DFT results

LaSiAsO₆ [P312, no. 149] | r²SCAN | volume per atom 11.7 Å^3/atom
Y2PtSn [Amm2], no spin | r²SCAN | volume per atom 24.9 Å^3/atom
LiScHf₂N₄ [I4̄m2, no. 119] | GGA-PBEsol | volume per atom 11.0 Å^3/atom
V₂TeSeI₂ [Imm2, no. 44] | r2SCAN+rVV10 | volume per atom 27.2 Å^3/atom